{"compound": "Ga2AlPSb2", "space_group": "P3m1", "system": "+1.5% uniaxial strain along [1-100], other dimensions held", "method": "PET-OMat-S (machine-learned potential)", "E_strain [meV/atom]": 1.814, "stress along the uniaxial loading direction (positive for tension) [GPa]": 1.398}
{"compound": "FrBr2", "space_group": "C2/m, No. 12", "method": "PET-MAD-S 1.6 (machine-learned potential)", "heat of formation [eV atom⁻¹]": -1.53}
{"compound": "Ag2CuSbS4", "space_group": "I-42m, No. 121", "method": "DFT-r2SCAN", "electric field gradient (EFG) V_zz at silver nuclei [×10²¹ V/m²]": -6.14, "asymmetry parameter of the electric field gradient at Ag": 0.00, "electric field gradient (EFG) V_zz at copper nuclei [×10²¹ V/m²]": 3.76, "asymmetry parameter of the electric field gradient at Cu": 0.00, "Cu quadrupolar coupling magnitude [MHz]": 20.0, "frequency of the uppermost Cu NQR line [MHz]": 10.0}
{"compound": "CsAsSe2", "space_group": "P21/c, No. 14", "method": "r2SCAN+rVV10", "nearest-neighbour As–Se distance [Å]": 2.31, "nearest-neighbour Cs–Se distance [Å]": 3.62}
{"compound": "Co3IrTe8", "space_group": "C2/m, No. 12", "method": "r2SCAN+rVV10", "elastic modulus c11 [GPa]": 55.7, "elastic modulus c12 [GPa]": 31.5, "elastic modulus c13 [GPa]": 31.7, "elastic modulus c22 [GPa]": 133, "elastic modulus c23 [GPa]": 56.7, "elastic modulus c33 [GPa]": 133}
{"compound": "Mg14FeAlO16", "space_group": "Pmmm, No. 47", "method": "r2SCAN+U", "elastic modulus c44 [GPa]": 118, "elastic modulus c55 [GPa]": 135, "elastic modulus c66 [GPa]": 151}
{"compound": "ordered PtSe0.25S0.75", "space_group": "P-4m2, No. 115", "method": "r2SCAN+rVV10", "rigidity modulus [GPa]": 31, "E [GPa]": 86}
{"compound": "Cs3F2Br", "space_group": "P-3m1", "method": "SevenNet-0+D3(BJ) (machine-learned potential)", "remark": "without LO-TO splitting", "highest Γ-point phonon frequency [cm^-1]": 193}